Calculated properties

Calculations on HfTaSi [Ima2, #46] with DFT (PBEsol) yield a conventional cell volume (12 atoms) of 202.3 Å³.
Calculations on Al2SbAs [P-4m2, #115] with TPSS yield a unit-cell volume (4 atoms) of 105.8 Å³.
Calculations on 3R-MoSe2 [R3m] with PBE+D3(BJ) yield a cell volume (hexagonal axes, 9 atoms) of 177.3 Å³.
With PBE+D3(BJ), we obtain for In2TeSe [R3m, #160] a cell volume V (hexagonal axes) of 387.0 Å³, a number of formula units Z of 3 and a volume per atom of 32.25 Å³.
Calculations on GdHfTeI5 [P2/m] with r2SCAN meta-GGA yield a cell volume (Z = 2) of 684.3 Å³.
With r2SCAN meta-GGA, we obtain for CaEr3Co7Si7 [P4/nmm, #129] a unit cell volume (36 atoms) of 537.8 Å³.
Calculations on Al2Ge2O7 [P2_1/c, #14] with r2SCAN meta-GGA yield a unit cell volume of 249.9 Å³ and a number of atoms in the cell of 22.
Calculations on CaRhGa3 [I4mm, #107] with PET-OMat-S (machine-learned potential) yield a conventional cell volume (10 atoms) of 197.8 Å³.
With HSE06 hybrid DFT, we obtain for Li3NbO4 [Pmn2_1, #31] a unit-cell volume (Z = 2) of 179.7 Å³ and a volume per atom of 11.23 Å³.
Calculations on LaRhAuGa2 [P4/nmm] with r2SCAN+rVV10 yield a unit-cell volume of 196.8 Å³ and a number of atoms in the cell of 10.
Calculations on SnSiO4 [Pmmm, #47] with r2SCAN meta-GGA yield a volume of the conventional unit cell of 120.5 Å³ and a number of atoms in the cell of 12.
Calculations on KFeMo2O8 [P-3m1, #164] with r2SCAN+U yield a conventional cell volume of 198.1 Å³ and a number of formula units Z of 1.
Calculations on Sn2CP4 [Aea2, #41] with vdW-DF2 yield a unit cell volume of 809.2 Å³, a number of formula units Z of 4 and a volume per atom of 28.90 Å³.
Calculations on VCo3 [P6_3/mmc, #194] with r2SCAN meta-GGA yield a unit-cell volume (24 atoms) of 260.4 Å³ and a volume per atom of 10.85 Å³.
Calculations on BaPdAl [P2_13, #198] with r2SCAN meta-GGA yield a cell volume V (Z = 4) of 333.1 Å³.
With r2SCANh, we obtain for NiTa2O6 [P321, #150] a unit cell volume of 293.2 Å³ and a number of atoms in the cell of 27.
With SG4, we obtain for Ag8Li [P-3m1, #164] a cell volume of 148.3 Å³ and a number of formula units Z of 1.
Calculations on K2LiAgSe2 [P-4m2, #115] with PET-MAD-S 1.6 (machine-learned potential) yield a unit cell volume of 153.7 Å³, a number of formula units Z of 1 and a volume per atom of 25.61 Å³.
With MACE-MPA-0 (machine-learned potential), we obtain for MnAg4Au4Cu2 [Cm] a unit cell volume (Z = 2) of 368.4 Å³ and a volume per atom of 16.75 Å³.
With HSE06 hybrid DFT, we obtain for V2O5 [Pnma, #62] a cell volume V (28 atoms) of 427.6 Å³ and a volume per atom of 15.27 Å³.
Calculations on LaNBr [C2/m, #12] with r2SCAN+D4 yield a unit cell volume (12 atoms) of 287.5 Å³ and a volume per atom of 23.96 Å³.
Calculations on V6AlGe [Pm-3, #200] with r2SCAN+rVV10 yield a unit cell volume (Z = 1) of 107.0 Å³ and a volume per atom of 13.38 Å³.
Calculations on SnGe3 [R3m, #160] with DFT (PBEsol) yield a unit cell volume (hexagonal axes, 12 atoms) of 309.2 Å³ and a volume per atom of 25.77 Å³.
Calculations on Cs3Mg2F7 [I4/mmm] with HSE06 hybrid DFT yield a unit cell volume of 414.0 Å³, a number of formula units Z of 2 and a volume per atom of 17.25 Å³.